DFT results

Within DFT-r2SCAN, Cu2MnGaSe4 in I-42m, tetragonal is found to have a bulk elastic modulus of 65 GPa.
MgScInSi in Pmmm, orthorhombic was studied in HSE12s, where its bulk elastic modulus equals 70 GPa.
LiCaGaN2 in P21/c, monoclinic (at 300 K) was studied in DFT-r2SCAN, where its κL,a equals 7.8 W m-1 K-1, its phonon thermal conductivity along b equals 7.2 W m-1 K-1 and its lattice part of the thermal conductivity along c equals 9.4 W m-1 K-1.
Within r2SCAN+rVV10, HgZnSe2 in Pmn21, orthorhombic (at 300 K) is found to have a 50% thermal conductivity accumulation frequency of 64 1/cm and a 90% thermal conductivity accumulation frequency of 100 1/cm.
Within DFT-HSE06, the (011) surface of BaP10 in Cmc21 (ending in 2 P over P, from the bulk band edges) is found to have a surface electron affinity χ of 4.27 eV.
Within DFT-r2SCAN, Sr2Zn3Ga5 in Ibam, orthorhombic is found to have a (ρλ)_max (worst transport axis) of 19.0 ×10⁻¹⁶ Ω m².
Conduction electrons in strontium metatantalate in P-31m, trigonal was studied in r2SCAN + spin-orbit coupling, where its largest ratio of power factor to scattering time at room temperature equals 12 ×10¹⁰ W/(m K² s), its largest ratio of power factor to scattering time at 600 K equals 20 ×10¹⁰ W/(m K² s) and its largest ratio of power factor to scattering time at 900 K equals 21 ×10¹⁰ W/(m K² s).
Within DFT-r2SCAN, Sr2Pd4Sb3P in P-4m2, tetragonal is found to have a volume-specific absorption cross-section σ_abs/V of a small sphere in H₂O (400–700 nm) of 32 μm²/μm³ and a volume-specific absorption cross-section σ_abs/V of a small sphere in H₂O (700–1350 nm) of 5.6 μm²/μm³.
Within DFT-r2SCAN, CuMn2S4 in Fd-3m, cubic is found to have a theoretical density of 4.14 g/cm³, a decomposition energy (negative if stable) of -42 meV/atom, a cohesive energy of 3.96 eV/atom and a total density of states (TDOS) at EF of 0.37 per eV per atom.
BaV4F12 in I4/mmm, tetragonal was studied in DFT-HSE06, where its maximum magnitude of the atomic-sphere moment μ(V) equals 1.91 μ_B.
Within r2SCAN+U, Ca2BiCrO6 in P21/m is found to have a splitting between the top valence band and the next same-spin band of 0.01 eV.
PdCl2 in P21/c was studied in r2SCAN+rVV10, where its layer exfoliation energy equals 17.2 meV/Å², its E_exfol/atom equals 71 meV/atom, its monolayer E_vac − E_VBM equals 6.69 eV and its electron affinity of the monolayer equals 5.49 eV.
Fm-3m PtIn2(111) on F-43m LiZnP(110) was studied in r2SCAN+rVV10 with HSE06 band edges (remark: this method failed a lab check: a barrier's change between two metals on one substrate), where its n-SBH equals 1.15 eV and its p-SBH equals 0.70 eV.
LaMg16Al12 in I-43m, cubic was studied in DFT-r2SCAN, where its smallest aluminum–aluminum separation d_min equals 2.73 angstrom, its distance between the nearest magnesium and aluminum atoms equals 2.83 angstrom, its smallest magnesium–magnesium separation d_min equals 3.00 angstrom and its distance between the nearest lanthanum and aluminum atoms equals 3.25 angstrom.
Within DFT-r2SCAN, NiPd3S4 in P42/m is found to have an average Ni vibrational frequency ωav of 221 1/cm, an average Pd vibrational frequency ωav of 151 1/cm and an average S vibrational frequency ωav of 319 1/cm.
PbMgMnBr6 in P-31c, trigonal was studied in r2SCAN+U+rVV10, where its main component Vzz of the EFG tensor at Pb equals -1.19 ×10²¹ V/m², its Pb-site field-gradient asymmetry parameter equals 0.00, its main component Vzz of the EFG tensor at Mg equals 0.029 ×10²¹ V/m², its Mg-site field-gradient asymmetry parameter equals 0.00, its magnitude of the Mg quadrupole coupling constant equals 0.140 MHz and its Mg NQR frequency ν_NQR (highest line) equals 0.042 MHz.